Formula  Functional  Remark  Work per unit area to separate the interface into two free surfaces [J/m2]
VB (010) on a BaHfN2 (001) substrate  r2SCAN+rVV10  this method failed a lab check: work of separation  1.96
MgAu (110) on a Co3O4 (110) substrate  r2SCAN+rVV10  this method failed a lab check: work of separation  2.38